Computed values

When Sc4NIBr4 (C2/m) is calculated with r2SCAN+rVV10, the atomic volume is 23 Å3/atom.